Simulation summary

wulfenite (PbMoO₄) in I4₁/a was studied in HSE06+BSE, where its binding energy E_b of the lowest-energy direct exciton equals 0.431 eV, its lowest bright exciton energy equals 3.453 eV and its index of refraction n at a wavelength of 589 nm accounting for electron-hole attraction equals 2.515. In experiments on it, the refractive index is 2.39 (at 633 nm).
Within G0W0+BSE, CdB₂O₄ in I4/m is found to have a binding energy E_b of the lowest-energy direct exciton of 0.730 eV, a lowest bright exciton energy of 5.373 eV and an index of refraction n at a wavelength of 589 nm accounting for electron-hole attraction of 1.787.
Within HSE06+BSE, Li₂SiTeO₆ in R3 is found to have a binding energy E_b of the lowest-energy direct exciton of 1.661 eV, a lowest bright exciton energy of 4.578 eV and an index of refraction n at a wavelength of 589 nm accounting for electron-hole attraction of 1.852.
Cs₂SiH₆ in Fm3̄m (+1% uniaxial strain along [001]) was studied in HSE06+BSE, where its binding energy E_b of the lowest-energy direct exciton equals 0.776 eV and its index of refraction n at a wavelength of 589 nm accounting for electron-hole attraction equals 1.946.
orthorhombic tridymite (SiO₂) in C222₁ (+2.4% biaxial strain in the (010) plane) was studied in HSE06+BSE, where its binding energy E_b of the lowest-energy direct exciton equals 1.407 eV and its index of refraction n at a wavelength of 589 nm accounting for electron-hole attraction equals 1.520. As measured, unstrained SiO2 (quartz, P3121) has a refractive index of 1.544 (at 589 nm, birefringent). As measured, unstrained SiO2 (α-quartz, P3121) has an exciton binding energy of 0.6 eV (single crystal, approximate, absorption edge minus first exciton peak).
Within HSE06+BSE, Y₆WO₁₂ in R3̄ is found to have a binding energy E_b of the lowest-energy direct exciton of 1.110 eV, a lowest bright exciton energy of 4.064 eV and an index of refraction n at a wavelength of 589 nm accounting for electron-hole attraction of 2.161.
Within HSE06+BSE, LiNbO3-type MgTiO3 in R3c (+2% biaxial strain in the (0001) plane, other dimensions held) is found to have a binding energy E_b of the lowest-energy direct exciton of 0.916 eV, a lowest bright exciton energy of 4.439 eV and an index of refraction n at a wavelength of 589 nm accounting for electron-hole attraction of 2.268. As measured, unstrained MgTiO3 (geikielite (hexagonal), R-3) has a refractive index of 2.19 (mean index).
Within HSE06+BSE, SeOF2 in P21/m (at 2 GPa) is found to have a binding energy E_b of the lowest-energy direct exciton of 2.800 eV, a lowest bright exciton energy of 2.841 eV and an index of refraction n at a wavelength of 589 nm accounting for electron-hole attraction of 1.758.
A (0001) slab of CaO in P6₃/mmc (9.5 Å film) was studied in HSE06+BSE, where its binding energy E_b of the lowest-energy direct exciton equals 1.014 eV and its lowest bright exciton energy equals 3.424 eV.